Computed values

At the r²SCAN with HSE06 band edges level, a P monovacancy (VP) in CdSiAsP [Cc] (at the chemical potential limit most favorable to the defect) (remark: further charges may be stable) shows a formation energy at the VBM for charge state -3 of 6.95 eV.
According to DFT-r2SCAN, TiCu4Zn [F-43m] has an electronic DOS at the Fermi energy of 0.26 per eV per atom.
According to DFT-r2SCAN, SiO2 [I-42d] has a Si phonon band center of 612 cm⁻¹ and an O phonon band center of 545 cm⁻¹.
At the r²SCAN+rVV10 level, Rb2PdI3F [Amm2] shows an average electron effective mass of 0.48 m_0.
At the DFT-r2SCAN level, Pr2TiO5 [Pnma] shows an electron effective mass along b of 1.7 m_0 and a m_e* along c of 2.1 m_0.
According to r²SCAN+U+rVV10, V6O5F19 [Cm] has a calculated density of 3.48 g/cm3.
According to DFT-r2SCAN, Si substituting for P (4-fold site) in Na3Ca3AlP4 [P63mc] (1 in 16) has an energy of substitution of 2.81 eV.
According to r²SCAN with HSE06 band edges, P vacancy in RuPSe [P21/c] (remark: further charges may be stable) has a charge-state transition level (0/-) referenced to the VBM of 0.06 eV and a charge-state transition level (0/-) under the CBM of 0.76 eV.
According to PET-OMat-S (machine-learned potential), Sn5Ge10Pb [P3m1] (-2% biaxial strain parallel to (0001)) has a mean atomic volume of 28.1 Å^3/atom.
At the DFT-r2SCAN level, Mg3ZnBi [P21/m] shows an elastic tensor component C44 of 17.1 GPa, an elastic tensor component C55 of 17.1 GPa, an elastic tensor component C66 of 14.1 GPa, an elastic tensor component C15 of 3.7 GPa, an elastic tensor component C25 of 0.8 GPa and an elastic tensor component C35 of 8.4 GPa.
According to DFT-r2SCAN, BaAg5Al2 [Immm] has a principal EFG component V_zz at the Ba site of 4.58 ×10²¹ V/m², an asymmetry parameter of the electric field gradient at Ba of 0.93, a Ba quadrupolar coupling magnitude of 26.1 MHz, a maximum barium nuclear quadrupole resonance (NQR) frequency of 14.9 MHz, a principal EFG component V_zz at the Al site of -1.99 ×10²¹ V/m² and an asymmetry parameter of the electric field gradient at Al of 0.71.
At the DFT-PBEsol level, Fe3PbSb2 [P-6m2] (remark: without LO-TO splitting) shows a top zone-centre optical mode of 225 cm⁻¹.
At the r²SCAN+rVV10 level, Cd3Te2S [P3m1] shows a formation energy from the elements of -0.56 eV atom⁻¹.
According to bond-order (force field), CdZnTe2 [Pmm2] (-2% biaxial strain parallel to (001)) (remark: without LO-TO splitting) has a top zone-centre optical mode of 240 cm⁻¹.
At the r²SCAN shifted to the HSE06 gap level, Sr2ZnTiS5 [Cmc21] shows a refractive index in the long-wavelength limit of 2.67, an optical dielectric constant of 7.15, a RI at 589 nm of 3.25, an optical birefringence (λ → ∞) of 0.270, a double refraction for 589 nm light of 0.751 and an E_onset (direct absorption, α = 1/μm) of 1.42 eV.
At the DFT-HSE06 level, MnPSe3(01-12) surface [R-3] (half a layer of Se termination above Mn, 2 Se and P, from the bulk band edges) shows a surface ionisation energy of 5.84 eV.